{"compound": "H2 K3 Np1 O6", "space_group": "Pccn", "method": "harmonic phonons in HSE06 (as a correction to r2SCAN's)", "lowest HSE06 optical phonon frequency at Γ (negative if imaginary) [cm-1]": 40, "mean phonon wavenumber at the HSE06 level [cm-1]": 508, "phonon ω_max (HSE06) [cm-1]": 3748, "HSE06 zero-point energy [meV/atom]": 94.5, "rms vibrational amplitude of neptunium along a single axis at 0 K with the HSE06 hybrid functional [Å]": 0.0316, "HSE06 Np-projected mean phonon frequency [cm-1]": 167}